Crystal, Space group, Theory, Volume of the unit cell (10 atoms) [Å³]
MnFe2Pt2Pd5, P4mm, PBEsol, 141.0